Task: estimate the r2SCAN result for high-temperature cubic Ni3Sn.
Answer: Ni 3d partial density of states at the Fermi level per eV per Ni atom 0.69, Sn 5s partial density of states at the Fermi level per eV per Sn atom 0.041 and Sn 5p partial density of states at the Fermi level per eV per Sn atom 0.31

Q: What does DD-RSH-CAM with spin-orbit coupling give for CaSn2P2 (P63/mmc)?
A: The calculated difference between the lowest direct and fundamental band gaps (E_dir − Eg) in DD-RSH-CAM is 0.83 eV.